Ba₃CrN₃ (No. 176) / DFT (r2SCAN) / electric field gradient Vzz at Ba 5.47 ×10²¹ V/m² / EFG asymmetry parameter η at the Ba site 0.30 / abs(CQ) for Ba 31.2 MHz / highest nuclear quadrupole resonance frequency of barium 15.8 MHz / electric field gradient Vzz at Cr 12.8 ×10²¹ V/m² / EFG asymmetry parameter η at the Cr site 0.00
LiCo2P3O10 (P21/m) / r2SCAN+U / electric field gradient Vzz at Li 0.29 ×10²¹ V/m² / EFG asymmetry parameter η at the Li site 0.54 / abs(CQ) for Li 0.281 MHz / highest nuclear quadrupole resonance frequency of lithium 0.147 MHz / electric field gradient Vzz at Co 8.92 ×10²¹ V/m² / EFG asymmetry parameter η at the Co site 0.38
Sr2MgIr2 (C2/c) / DFT (r2SCAN) / electric field gradient Vzz at Sr 7.38 ×10²¹ V/m² / EFG asymmetry parameter η at the Sr site 0.63 / abs(CQ) for Sr 54.4 MHz / highest nuclear quadrupole resonance frequency of strontium 8.77 MHz / electric field gradient Vzz at Mg -2.25 ×10²¹ V/m² / EFG asymmetry parameter η at the Mg site 0.51
AuPI3 (P-1) / r2SCAN+rVV10 / electric field gradient Vzz at P 3.64 ×10²¹ V/m² / EFG asymmetry parameter η at the P site 0.66
Pd₈SbSe₂ (No. 12) / DFT (r2SCAN) / electric field gradient Vzz at Sb -4.40 ×10²¹ V/m² / EFG asymmetry parameter η at the Sb site 0.06 / abs(CQ) for Sb 57.8 MHz / highest nuclear quadrupole resonance frequency of antimony 17.3 MHz / electric field gradient Vzz at Se -6.10 ×10²¹ V/m² / EFG asymmetry parameter η at the Se site 0.36
Al₇Au₃Gd (No. 167) / DFT (r2SCAN) / electric field gradient Vzz at Gd 3.50 ×10²¹ V/m² / EFG asymmetry parameter η at the Gd site 0.03 / abs(CQ) for Gd 108 MHz / highest nuclear quadrupole resonance frequency of gadolinium 53.8 MHz
ZrTe2 (C2/m) / r2SCAN+rVV10 / electric field gradient Vzz at Zr 7.85 ×10²¹ V/m² / EFG asymmetry parameter η at the Zr site 0.60 / abs(CQ) for Zr 33.4 MHz / highest nuclear quadrupole resonance frequency of zirconium 9.44 MHz
Al₂AuSc (No. 63) / DFT (r2SCAN) / electric field gradient Vzz at Sc -2.44 ×10²¹ V/m² / EFG asymmetry parameter η at the Sc site 0.63 / abs(CQ) for Sc 13.0 MHz / highest nuclear quadrupole resonance frequency of scandium 2.67 MHz